Crystal, Space group, System, Method, Remark, net magnetic moment μ [μ_B/atom]
monoclinic CsCa₂Nb₃O₁₀, P2₁/c, -, r2SCAN, -, 0.00
hexagonal EuTa₂WS₆, P6̄, -, r2SCAN, the magnetic order is undecided, 0.70
orthorhombic NaCo₂CrF₈, Cmmm, -, r2SCAN+U, -, 0.00
Mg11Hg4SnTe16, I-42m, -, HSEsol, -, 0.00
rhombohedral Mg₂Cu₃Al, R3̄m, -, r2SCAN, -, 0.00
C14 YbRu₂, -, -, r2SCAN, -, 0.36
trigonal Li₂MoF₆, P312, ε_biax = -0.5% in the (0001) plane, PBEsol+SOC, -, 0.22
orthorhombic MnPtO₄, Cmmm, -, r2SCAN+U, -, 0.53
La2YNi, Cmcm, -, r2SCAN, -, 0.11
tetragonal Ba₄Zr₃O₁₀, I4/mmm, -, HSE06, -, 0.00
Ti2VO4, P4122, -, r2SCAN+U, -, 0.00
monoclinic Rb₃ScNp₂Te₆, C2/m, -, r2SCAN+rVV10, -, 0.67
rhombohedral Li₂ReCl₆, R3̄, -, r2SCAN+rVV10, -, 0.33
tetragonal MnCo₃Ga₂, P4/mmm, -, LDA, -, 0.72
tetragonal Ra₃CoO₅, I4/mcm, -, r2SCAN+U, -, 0.00
trigonal KNaNpBr₆, P3̄1c, -, r2SCAN+rVV10, -, 0.33